When lanthanum scandate (R-3, no. 148) is calculated with HSE06, the unit-cell volume (hexagonal axes, Z = 6) is 429.3 Å³.
We ran PET-OMAD-S (machine-learned potential) on Ga2Al5As4Bi3 (R3m) and found that its unit cell volume (hexagonal axes) is 1109 Å³ and its number of atoms in the cell is 42.